Calculated properties

## Rh₅GaAs (P4/mmm, No. 123)
rVV10 results
unit cell volume: 107.9 Å³
number of atoms in the cell: 7
volume per atom: 15.41 Å³

## MgCd₅Zn₄Sn₂ (I4/mmm, No. 139)
r2SCAN+rVV10 results
unit cell volume: 476.3 Å³
number of formula units Z: 2

## SrPdF₆ (R3̄, No. 148)
r2SCAN+rVV10 results
unit cell volume (hexagonal axes, Z = 3): 349.0 Å³
volume per atom: 14.54 Å³

## Cu₂Nb₂Se₃S (P2₁/m, No. 11)
r2SCAN+rVV10 results
unit cell volume: 313.3 Å³
number of formula units Z: 2
volume per atom: 19.58 Å³

## PtSi (C2/m, No. 12)
CHGNet 0.3.0 (machine-learned potential) results
remark: doubtful: it relaxed to a cell whose proportions differ from the given one's by over 8%
conventional cell volume: 132.0 Å³
number of formula units Z: 4

## H₂TeO₄ (P2₁/c, No. 14)
r2SCAN+rVV10 results
unit cell volume (14 atoms): 133.7 Å³
volume per atom: 9.550 Å³

## TiMoSSe₃ (P3m1, No. 156)
GFN1-xTB (tight binding) results
remark: doubtful: it relaxed to a cell whose proportions differ from the given one's by over 8%
volume of the unit cell: 115.3 Å³
number of atoms in the cell: 6

## HgGeSb₂ (I4̄2d, No. 122)
r2SCAN+rVV10 results
unit cell volume: 496.0 Å³
number of formula units Z: 4